Computed values

Crystal & Symmetry & Functional & Remark & Result \\
\hline
Ba2GaO3Cl & P4/nmm & BEEF-vdW & - & cell volume (Z = 2) 260.8 Å³; volume per atom 18.63 Å³ \\
YAuGe & P6_3mc, hexagonal & BEEF-vdW & - & cell volume 129.3 Å³; number of formula units Z 2 \\
NbW3S8 & Pmm2, orthorhombic & r²SCAN+rVV10 & - & cell volume (12 atoms) 220.7 Å³ \\
SnTiO4 & Pmmm, orthorhombic & DFT (PBEsol) & - & cell volume 135.4 Å³; number of formula units Z 2 \\
NaTlBaO3 & C2/c, monoclinic & r2SCAN meta-GGA & - & cell volume 390.5 Å³; number of formula units Z 4; volume per atom 16.27 Å³ \\
YZrSb2 & R-3m, rhombohedral & TM & - & cell volume (hexagonal axes, 12 atoms) 316.1 Å³; volume per atom 26.34 Å³ \\
ordered LaSn0.5Si0.5 & P2_1/m, monoclinic & r2SCAN meta-GGA & - & cell volume 233.1 Å³; number of atoms in the cell 8 \\
Sc4Se3O4 & Amm2, orthorhombic & MACE-MPA-0 (machine-learned potential) & - & cell volume 340.8 Å³; number of formula units Z 2; volume per atom 15.49 Å³ \\
Sc5FeAg4 & P4/mmm, tetragonal & MS1 & - & cell volume (Z = 1) 190.0 Å³; volume per atom 19.00 Å³ \\
cubic PtBi2 & - & PET-MAD-S 1.6 (machine-learned potential) & - & cell volume 309.9 Å³; number of atoms in the cell 12 \\
CdIn2SiO6 & R-3, rhombohedral & HSE06 hybrid DFT & - & cell volume (hexagonal axes) 339.8 Å³; number of atoms in the cell 30 \\
Tl2ZnS2 & Ibam & r²SCAN+rVV10 & - & cell volume 511.8 Å³; number of atoms in the cell 20; volume per atom 25.59 Å³ \\
WAl5 & R32, rhombohedral & HISS & - & cell volume (hexagonal axes) 270.4 Å³; number of formula units Z 3; volume per atom 15.02 Å³ \\
ordered CuIn0.5Ga0.5 & P4/mmm, tetragonal & DFT (PBEsol) & - & cell volume 60.52 Å³; number of atoms in the cell 4 \\
CsLiSe & P2_1/m, monoclinic & PET-MAD-S 1.6 (machine-learned potential) & - & cell volume (6 atoms) 235.0 Å³ \\
CdC4N2H4Cl2 & C2/m, monoclinic & r²SCAN+rVV10 & - & cell volume 327.6 Å³; number of atoms in the cell 26; volume per atom 12.60 Å³ \\
Ir2HfSi & Cmcm & r2SCAN meta-GGA & - & cell volume 245.0 Å³; number of atoms in the cell 16; volume per atom 15.31 Å³ \\
AgPbF4 & I4/mcm & r2SCAN meta-GGA & - & cell volume 380.2 Å³; number of formula units Z 4 \\
ordered Ba0.5Ca0.5Zr0.5Ti0.5O3 & F-43m, cubic & LDA+U & - & cell volume 510.7 Å³; number of atoms in the cell 40; volume per atom 12.77 Å³ \\
La2PbSnSe6 & I4/m, tetragonal & MACE-MPA-0 (machine-learned potential) & - & cell volume (20 atoms) 588.9 Å³; volume per atom 29.44 Å³ \\
Cs2UOI5 & I4mm, tetragonal & r²SCAN+U & - & cell volume 838.4 Å³; number of atoms in the cell 18; volume per atom 46.58 Å³ \\
Hf6SiGe5 & C2 & r2SCAN meta-GGA & doubtful & cell volume 427.2 Å³; number of atoms in the cell 24 \\
Mo5As4 & I4/m, tetragonal & r²SCAN+rVV10 & - & cell volume (Z = 2) 302.0 Å³ \\
Zr6VBi2 & P-62m & r2SCAN meta-GGA & - & cell volume (Z = 1) 205.7 Å³; volume per atom 22.85 Å³ \\
NiPtGe2 & P2_1/m, monoclinic & r2SCAN meta-GGA & - & cell volume (8 atoms) 116.8 Å³ \\
CaLu2O4 & Pnma, orthorhombic & r2SCAN meta-GGA & - & cell volume (Z = 4) 369.9 Å³; volume per atom 13.21 Å³ \\
SiO2 & P2_1, monoclinic & non-SCC DFTB (tight binding) & - & cell volume (Z = 4) 166.9 Å³ \\
ScPb2TaO6 & C2/m, monoclinic & r2SCAN meta-GGA & - & cell volume (Z = 2) 268.4 Å³ \\
SnMo6Se2S6 & R-3, rhombohedral & r2SCAN meta-GGA & - & cell volume (hexagonal axes) 877.0 Å³; number of formula units Z 3; volume per atom 19.49 Å³ \\
SrV3In5 & P4/nmm & r2SCAN meta-GGA & - & cell volume (Z = 2) 449.5 Å³ \\
Ca3Nb2O8 & R-3m, rhombohedral & DFT (PBEsol) & - & cell volume (hexagonal axes, Z = 3) 555.3 Å³; volume per atom 14.24 Å³ \\
LaNbSe4 & P2/c, monoclinic & r2SCAN meta-GGA & - & cell volume 324.0 Å³; number of formula units Z 2; volume per atom 27.00 Å³ \\